DFT results

compound, space group, system, functional, remark, result
non-crystalline Hf0.76Ge0.24O2, -, -, r2SCAN+rVV10, a learned potential made the glass; this method failed its lab check; its conductivities tend to be low, Allen-Feldman thermal conductivity at 600 K 0.862 W/mK
Br6Li2Pt, "P-31m, #162", "nanosheet, 2 layers thick", HSE06+D3, -, cleaving energy 0.1 J/m^2